DFT results

| Compound | Space group | System | Functional | Vacuum work function [eV] |
|---|---|---|---|---|
| TaW$_{2}$MoP$_{4}$ | #187 | (11-20) face, 4.8 Å film | PBEsol | 4.55 |